Computed values

[r2SCAN+rVV10] BeH4P2O4 (space group I-42d, No. 122): volume of the unit cell (Z = 4) = 1099 Å³
[DFT-r2SCAN] WBi2O6 (space group Pca21, No. 29): volume of the conventional unit cell (36 atoms) = 499.3 Å³
[DFT-PBEsol] LaCsSeTe (space group R3m, No. 160): unit cell volume (hexagonal axes) = 457.9 Å³, number of atoms in the cell = 12
[DFT-r2SCAN] V16Se15Cl (space group Fmm2, No. 42): unit cell volume (Z = 4) = 2363 Å³
[DFT-PBEsol] B6N2P2SbAs (space group P1, No. 1): unit cell volume (Z = 1) = 141.1 Å³
[DFT-PBEsol] WTiCN (space group R3m, No. 160): unit cell volume (hexagonal axes, 12 atoms) = 118.5 Å³, volume per atom = 9.878 Å³
[DFT-r2SCAN] BeB2S4 (space group I-42m, No. 121): cell volume = 195.7 Å³, number of formula units Z = 2, volume per atom = 13.98 Å³
[DFT-r2SCAN] RuBa3NaS6 (space group R-3c, No. 167): unit-cell volume (hexagonal axes) = 1709 Å³, number of formula units Z = 6